Within hybrid DFT (HSE06), NbAgSi2 (space group P4/nmm) is found to have a conventional cell volume (8 atoms) of 123.6 Å³ and a volume per atom of 15.45 Å³. tetragonal WRu2Ni (space group P4/mmm) was studied in rMS-RPBEl, where its volume of the unit cell (Z = 1) equals 53.15 Å³ and its volume per atom equals 13.29 Å³. Ta5Fe (space group Cmmm) was studied in DFT (PBEsol), where its cell volume (12 atoms) equals 196.9 Å³. monoclinic TaCdI4 (space group C2/m) was studied in vdW-DF-C09 (remark: doubtful: the cells may be in different spin or electronic states, so their differences needn't come from the stated change), where its conventional cell volume (12 atoms) equals 395.8 Å³. Within DFT (r2SCAN), trigonal Sr2PdC3 (space group P3m1) is found to have a unit cell volume of 253.2 Å³, a number of atoms in the cell of 12 and a volume per atom of 21.10 Å³. Hf (space group Im-3m) was studied in DFT (PBEsol), where its unit cell volume equals 42.53 Å³ and its number of atoms in the cell equals 2. Within hybrid DFT (HSE06), rhombohedral Pb2ScBiO6 (space group R-3) is found to have a unit cell volume (hexagonal axes) of 422.8 Å³, a number of formula units Z of 3 and a volume per atom of 14.09 Å³. tetragonal Ti3Co4Al (space group P4/mmm) was studied in DFT (PBEsol), where its unit-cell volume (8 atoms) equals 98.76 Å³.